We ran r2SCAN+rVV10 on the gallium aluminum chloride GaAlCl4 (space group #52) and found that its magnitude of the Al quadrupole coupling constant is 2.07 MHz and its highest zero-field quadrupole resonance frequency of the Al nuclei is 0.608 MHz.

When Y2Hf2O5Se2 (space group I4/mmm) is calculated with DFT-r2SCAN, the optical dielectric constant calculated with r2SCAN is 5.24.

We ran DFT-r2SCAN on Y2ZnIn3 (space group P63/mmc) and found that its unscreened free-electron (Drude) plasma energy is 3.57 eV, its minimum unscreened plasma energy over polarizations is 3.45 eV, its lowest volume plasmon energy Ep is 12.53 eV, its solar absorptivity of the opaque material is 45 %, its daylight transmittance of a 10 nm film is 19 % and its hyperbolic window width is 0.00 eV.

When AmCdBi2 intermetallic (space group #139) is calculated with r2SCAN+rVV10, the average Bader volume of Am is 24.1 Å3, the average Bader volume of Cd is 23.0 Å3 and the average Bader volume of Bi is 33.2 Å3.

We ran r2SCAN+U+rVV10 on CdFe2I2Br6 (space group #147) and found that its ab-plane effective electron mass is 22 m_0 and its electron effective mass along [001] is 35 m_0.

When double perovskite LiLa2OsO6 is calculated with DFT-r2SCAN, the lattice vibrational free energy at 50 K is 59 meV/atom, the lattice vibrational free energy at 100 K is 57 meV/atom, the lattice vibrational free energy at 200 K is 46 meV/atom, the lattice vibrational free energy at 298 K is 28 meV/atom, the lattice vibrational free energy at 600 K is -67 meV/atom and the lattice vibrational free energy at 1000 K is -250 meV/atom.

We ran DFT-r2SCAN on SiO2 (space group #40) (remark: doubtful: two programs disagree under PBEsol) and found that its mean linear expansion coefficient α at 300 K is 16.29 ppm/K. When SiO2 (amorphous) is measured, the linear thermal expansion coefficient is 0.5 10⁻⁶/K (298 K).

When the dysprosium rhodium germanide DyRhGe (space group #62) is calculated with DFT-r2SCAN, the 5d-projected electron count per Dy site in the occupied bands is 2.1, the Dy 5d-band center vs. EF (occupied states) is -2.59 eV, the 4d-projected electron count per Rh site in the occupied bands is 8.3, the Rh 4d-band center vs. EF (occupied states) is -2.72 eV, the 4s-projected electron count per Ge site in the occupied bands is 1.3 and the Ge 4s-band center vs. EF (occupied states) is -9.22 eV.